Crystal & Space group & Case & Functional & Remark & Result \\
\hline
orthorhombic Cs$_{2}$H$_{2}$FCl$_{3}$ & #42 & uniaxial strain ∥ [100]: -1.2% & AM05 & - & mean atomic volume 29 Å^3/atom \\
TiVP2 & P-3m1 & - & DFT (r2SCAN) & - & K$_{0}$ 126 GPa \\
CaPSe$_{3}$ (2L) & - & - & r2SCAN+rVV10 & this method failed a lab check: work of separation & work of separation W$_{sep}$ 0.218 J/m^2 \\
Cs3Sc3NpS8 & R-3m & - & r2SCAN+rVV10 & - & per-atom electron population of the occupied S(3p) states 4.8; normalized first moment of the occupied S 3p projected density of states about the VBM -2.25 eV \\